Computed values

r2SCAN+rVV10 gives AgIn₃As₂Se₂ in No. 115 an energy above hull (E_hull) of 11 meV per atom, a cohesive energy E_c of 3.25 eV/atom, a N(E_F) of 0.002 per eV per atom, a band value of the electronic specific heat coefficient of 0.032 mJ/(mol K²) and a density ρ of 5.66 g/cc.
r2SCAN+rVV10 predicts that amorphous 41ZrO₂-37HfO₂-22GeO₂ (mol%) (remark: a learned potential made the glass) has a vibrational entropy at 300 K of 2.30 k_B per atom and a ZPVE of 70.5 meV per atom.